DFT results

DFT (r2SCAN) run on α-molybdenum diboride (space group P6/mmm) finished: calculated VBM–CBM gap = 0.00 eV [lab value: band gap = 0 eV (hexagonal, metallic, no gap)]
r2SCAN+rVV10 run on KCs3Cl4 (space group P4/mmm) finished: average volume per atom = 32.2 Å³ per atom
r2SCAN, of the electrons alone run on K2CdI2F2 (space group I4/mmm) finished: refractive index = 1.781, Δn = 0.152
rev-vdW-DF2 run on YSeI (space group Pmmn) finished: total magnetic moment per atom = 0.00 μB per atom
DFT (r2SCAN) run on CsOH (cesium hydroxide) (space group Cmc21) finished: density = 4.48 g/cm3, energy relative to the most stable decomposition products = -166 meV/atom, cohesive energy (E_coh) = 3.36 eV atom⁻¹
DFT (PBE) run on NbMoCr2N2 (space group P4mm), (110) surface, 6.4 Å film (remark: doubtful) finished: surface formation energy = 1.97 J m-2
r2SCAN+rVV10 run on MgBrF (space group Pmmn) finished: density = 3.53 g/cm3, energy relative to the most stable decomposition products = 128 meV/atom, cohesive energy (E_coh) = 4.06 eV atom⁻¹
DFT (PBEsol) run on AlInN2 (space group Pmmn), on the lattice of ScAlN2 finished: calculated E_g^dir = 2.528 eV [lab value: Al0.5In0.5N (alloy, wurtzite, P63mc): optical gap = 2.56 eV (film, sputtered on sapphire, degenerate n-type 10^20-10^21 cm-3, Burstein-Moss shifted)]
PET-OMAD-S (machine-learned potential) run on Ga3AlAs4 (space group P-4m2) finished: G_VRH = 36.84 GPa, aggregate Young's modulus Y (VRH) = 92.81 GPa, Poisson's ratio (Voigt–Reuss–Hill average) = 0.260, empirically estimated Vickers hardness = 5.563 GPa, longitudinal sound speed in the polycrystalline material = 4.821 km/s, speed of sound (shear waves, polycrystal) = 2.746 km/s
r2SCAN+D4 run on Te6O11Cl2 (space group P21) finished: density = 5.19 g/cm3, energy relative to the most stable decomposition products = 38 meV/atom [lab value: Te6O11Cl2 (phase not stated): density = 5.5 g/cm³ (273 K, pycnometry)]
DFT (PBEsol) run on CaF2-type nickel disilicide, at 15 GPa finished: resistivity ρ at 300 K = 11.3 μΩ·cm [lab value: NiSi2 (Fm-3m) at ambient pressure: resistivity = 50 μΩ cm]
DFT (PBE) run on Zn4AuPt4Cr (space group P4mm) finished: average volume per atom = 14.9 Å³ per atom
r2SCAN+rVV10 run on Zr2HfS6(11-20) (space group P-3m1), 9.4 Å film (remark: doubtful: it includes the strain energy of another functional's geometry) finished: surface formation energy = 0.09 J m-2
DFT (PBEsol) run on WTiN (space group P3m1) (remark: without LO-TO splitting) finished: highest phonon wavenumber at q = 0 (without LO–TO splitting) = 612 cm^-1
r2SCAN+U run on β-nickel pyrophosphate finished: maximum local magnetic moment = 1.74 Bohr magnetons, magnetization = 0.00 T, lowest energy among non-FM spin configurations, referenced to FM = -4 meV per magnetic atom
DFT (PBE) run on AlPd8Rh (space group Cmmm) finished: average volume per atom = 15.0 Å³ per atom
the Bethe-Salpeter equation (on r2SCAN's bands) run on GeOF2 (space group C2/c) finished: BSE binding energy of the lowest singlet exciton = 0.803 eV, energy of the first bright exciton relative to the lowest singlet exciton = 0.000 meV, first bright exciton's total oscillator strength = 0.58 per nm³, singlet–triplet energy gap ΔE_ST = 237.0 meV
r2SCAN+rVV10 run on V3Ra2Rb2F12 (space group P-3m1) finished: average volume per atom = 15.1 Å³ per atom
hybrid DFT (HSE06) run on Na5LiSi2O7 (space group P1) finished: calculated smallest valence-to-conduction band separation at the same k-point = 5.44 eV
r2SCAN, of the electrons alone, at long wavelengths run on BeLiP (space group P4/nmm) finished: Δn = 0.304, refractive index = 2.740
DFT (r2SCAN) run on Pt4Gd3Si4 (space group Immm) finished: density = 10.92 g/cm3, energy relative to the most stable decomposition products = 9 meV/atom, cohesive energy (E_coh) = 6.04 eV atom⁻¹, density of states at the Fermi level = 0.56 per eV per atom
r2SCAN+rVV10 run on Cu3Cd(OH)6Cl2 (space group R-3m) finished: calculated VBM–CBM gap = 1.54 eV
DFT (PBEsol) run on Ti2Ga (space group P63/mmc), -3% biaxial strain in the (0001) plane finished: lattice parameter a = 4.341 Å, c-axis length = 5.480 Å, density = 6.145 g/cm3, mean distance to the closest neighbouring atom = 2.584 Å, smallest first-neighbour distance of titanium = 2.506 Å, distance from titanium to the furthest atom in its first coordination sphere = 2.856 Å [lab value: unstrained Ti2Ga (NiAs type, P63/mmc): a = 4.51 Å]
PET-OMAD-S (machine-learned potential) run on BaGaGeH (space group P3m1) finished: formation energy per atom = -0.55 eV atom⁻¹